DFT results

- BiCu$_{12}$Sc$_{11}$Se$_{36}$Sr$_{12}$ in C2/m, no. 12: DFT (r2SCAN) net magnetisation per formula unit 0.00 Bohr magnetons
- FePt in Pm$\bar{3}$m, no. 221: SCAN (remark: not the ground state) total magnetic moment 3.59 μB per formula unit
- TiReS3Se in P3m1, no. 156: DFT (r2SCAN) (remark: another spin order may be lower) M$_{tot}$ 0.80 μB per formula unit
- CoSn(BO3)2 in R-3: DFT-PBE magnetic moment 0.00 μB/formula unit